Simulation summary

HSE06 run on ordered Ba0.25Ca0.75S [No. 65], Imma order finished: ΔE vs. Cmmm order = 0.910 meV atom⁻¹